compound & space group & functional & remark & highest Γ-point phonon frequency [1/cm] \\
\hline
IrMo$_3$Ti$_4$ & Pmmm & GGA-PBEsol & without LO-TO splitting & 277 \\
Ga$_2$HgSe$_2$Te$_2$ & C2 & LDA & without LO-TO splitting & 242 \\